First-principles data

[r2SCAN with HSE06 band edges] Ba₃Zr₂O₇ (No. 139), Zr-site vacancy (V_{Zr}) (remark: further charges may be stable): emission width at 300 K (electron capture at charge -3) = 0.53 eV
[hybrid DFT (HSE06)] MgGeAs₂ (No. 122), As on the Ge site (As_{Ge}): emission width at 300 K (hole capture at charge 0) = 0.24 eV
[r2SCAN with HSE06 band edges] A-La₂O₃, La-site Au (Au_{La}) (remark: further charges may be stable): emission width at 300 K (hole capture at charge -1) = 0.72 eV
[r2SCAN with HSE06 band edges] Y4Zr3O12 (P-1), Mg on Y's site, site 2i at 0.3 0.13 0.61 (remark: further charges may be stable): emission width at 300 K (electron capture at charge 0) = 0.70 eV
[r2SCAN with HSE06 band edges] wurtzite BeO (No. 186), Be-site vacancy (V_{Be}) (remark: further charges may be stable): emission width at 300 K (electron capture at charge -1) = 0.91 eV
[r2SCAN with HSE06 band edges] InNbO₄ (No. 12), Nb-site W (W_{Nb}) (remark: further charges may be stable): emission width at 300 K (hole capture at charge 0) = 0.65 eV
[r2SCAN+rVV10 with HSE06 band edges] 2H-WSe₂ (No. 194), Se-site Si (Si_{Se}): emission width at 300 K (electron capture at charge 0) = 0.27 eV
[r2SCAN with HSE06 band edges] chalcopyrite Ga2AsP (I-42d), Cr on Ga's site: emission width at 300 K (electron capture at charge 0) = 0.24 eV
[r2SCAN+rVV10 with HSE06 band edges] K₃AlAs₂ (No. 2), Al on the As site (Al_{As}), 2i site at (0.3, 0.66, 0.81): emission width at 300 K (hole capture at charge -1) = 0.29 eV
[DD-RSH-CAM] tetragonal rutile SnO₂, Sn-site Si (Si_{Sn}): emission width at 300 K (electron capture at charge +1) = 0.75 eV
[r2SCAN with HSE06 band edges] bixbyite Lu₂O₃, O-site vacancy (V_{O}): emission width at 300 K (hole capture at charge +1) = 0.61 eV
[r2SCAN with HSE06 band edges] Sr₂NF (No. 227), F-site O (O_{F}) (remark: further charges may be stable): emission width at 300 K (electron capture at charge 0) = 0.45 eV